Calculated properties

LDA gives AlNiAs (F4̄3m, cubic) (lattice parameters set to NiAlP values) an electronic DOS in a window of about ±0.2 eV centered on the Fermi energy of 0.195 states/eV per atom, a Fermi velocity averaged over the Fermi surface of 5.732 10⁵ m/s and a largest single-site spin moment (m_max) of 0.000 Bohr magnetons.
PBEsol predicts that Ni₃CuRh₂ (Cmmm, orthorhombic) has an electronic DOS in a window of about ±0.2 eV centered on the Fermi energy of 1.707 states/eV per atom, a spin polarisation of the electronic states near the Fermi level of -23.25 % and a largest single-site spin moment (m_max) of 0.333 Bohr magnetons.
LAK gives MgAuPd (I4mm, tetragonal) an electronic DOS in a window of about ±0.2 eV centered on the Fermi energy of 0.320 states/eV per atom and a Fermi velocity averaged over the Fermi surface of 8.322 10⁵ m/s.
HISS gives a (100)-oriented surface of GaTi₃C (P4/mbm, tetragonal) (t_film = 5.8 Å) an electronic DOS in a window of about ±0.2 eV centered on the Fermi energy of 0.305 states/eV per atom.
LDA predicts that h-Al₂Ti (+6.75% [001]/[010] shear strain) has an electronic DOS in a window of about ±0.2 eV centered on the Fermi energy of 0.452 states/eV per atom, an E(ε) − E(0) of 23.70 meV/atom and a shear stress τ of 7.360 GPa.
PBEsol predicts that NiSi2 (Fm-3m) (-0.75% biaxial strain in the (001) plane) has an electronic DOS in a window of about ±0.2 eV centered on the Fermi energy of 0.298 states/eV per atom, a Fermi velocity averaged over the Fermi surface of 6.576 10⁵ m/s, an E(ε) − E(0) of 0.500 meV/atom and a mean in-plane stress σ∥ (positive = tensile) of -0.919 GPa.
rVV10 gives Al₃Ni₅ (Cmmm, orthorhombic) an electronic DOS in a window of about ±0.2 eV centered on the Fermi energy of 0.421 states/eV per atom.
optB86b-vdW predicts that TiK₂N₂ (P3̄m1, trigonal) ((0001)-plane biaxial strain: +2.4%, cell clamped out of plane) has an electronic DOS in a window of about ±0.2 eV centered on the Fermi energy of 0.491 states/eV per atom.
r2SCAN+SOC predicts that AlGa₂N₂As (P3m1, trigonal) has an electronic DOS in a window of about ±0.2 eV centered on the Fermi energy of 0.130 states/eV per atom.
r²SCAN gives Cu₃Ni₂Co₂ (Imm2, orthorhombic) (-0.5% [001] uniaxial strain) an electronic DOS in a window of about ±0.2 eV centered on the Fermi energy of 0.735 states/eV per atom, a spin polarisation of the electronic states near the Fermi level of -59.92 %, a largest single-site spin moment (m_max) of 2.002 Bohr magnetons, an E(ε) − E(0) of 0.191 meV/atom and an axial stress under uniaxial loading (tensile positive) of -1.281 GPa.
LAK gives CaCu6Ge2 (P4/mmm) an electronic DOS in a window of about ±0.2 eV centered on the Fermi energy of 0.267 states/eV per atom.
vdW-DF3-opt1 gives MgPt2Cd (I4/mmm) an electronic DOS in a window of about ±0.2 eV centered on the Fermi energy of 0.262 states/eV per atom and a Fermi velocity averaged over the Fermi surface of 10.14 10⁵ m/s.
HSE06 predicts that Co₆WTa (Pmm2, orthorhombic) (-1% equibiaxial strain in (001)) has an electronic DOS in a window of about ±0.2 eV centered on the Fermi energy of 0.456 states/eV per atom, a spin polarisation of the electronic states near the Fermi level of -31.26 % and a largest single-site spin moment (m_max) of 1.490 Bohr magnetons.
LAK gives SbSe (Imm2, orthorhombic) (-4.5% equibiaxial strain in (010)) an electronic DOS in a window of about ±0.2 eV centered on the Fermi energy of 0.092 states/eV per atom.
LDA predicts that PtPd₂Nb (P4/mmm, tetragonal) has an electronic DOS in a window of about ±0.2 eV centered on the Fermi energy of 1.410 states/eV per atom and a Fermi velocity averaged over the Fermi surface of 2.401 10⁵ m/s.
r²SCAN predicts that Mn4Fe (I4/m) (at 6 GPa) (remark: doubtful: it relaxed to a cell whose proportions differ from the given one's by over 8%) has an electronic DOS in a window of about ±0.2 eV centered on the Fermi energy of 0.946 states/eV per atom, a spin polarisation of the electronic states near the Fermi level of 53.91 % and a largest single-site spin moment (m_max) of 2.349 Bohr magnetons.
PBEsol predicts that Ga₄NAs₂Sb (R3m, rhombohedral) has an electronic DOS in a window of about ±0.2 eV centered on the Fermi energy of 0.142 states/eV per atom.
r2SCAN+rVV10 predicts that VHf₂Si₂Ge (Cmmm, orthorhombic) (lattice parameters set to Ti₂VSi₂Ge values) has an electronic DOS in a window of about ±0.2 eV centered on the Fermi energy of 0.477 states/eV per atom.
mBEEF predicts that NiTiHf₂ (P4mm, tetragonal) has an electronic DOS in a window of about ±0.2 eV centered on the Fermi energy of 0.917 states/eV per atom and a Fermi velocity averaged over the Fermi surface of 2.726 10⁵ m/s.
r²SCAN predicts that SnScMg₂ (P4/mmm, tetragonal) (+2.4% equibiaxial strain in (001)) has an electronic DOS in a window of about ±0.2 eV centered on the Fermi energy of 0.368 states/eV per atom, a Fermi velocity averaged over the Fermi surface of 6.578 10⁵ m/s, an E(ε) − E(0) of 10.75 meV/atom and a mean in-plane stress σ∥ (positive = tensile) of 3.168 GPa.
PBEsol predicts that Ta3Nb4 (I4/mmm) has an electronic DOS in a window of about ±0.2 eV centered on the Fermi energy of 1.472 states/eV per atom.
r2SCAN+rVV10 predicts that a (010)-oriented surface of Zn₅Ni₂La (Immm, orthorhombic) (t_film = 7.2 Å) has an electronic DOS in a window of about ±0.2 eV centered on the Fermi energy of 0.518 states/eV per atom.
PBEsol gives Sn₂PtSrSi (I4mm, tetragonal) (lattice parameters set to BaPtSn₂Si values) an electronic DOS in a window of about ±0.2 eV centered on the Fermi energy of 0.301 states/eV per atom.
HSE06 gives GaLiLa (P6₃/mmc, hexagonal) an electronic DOS in a window of about ±0.2 eV centered on the Fermi energy of 0.665 states/eV per atom.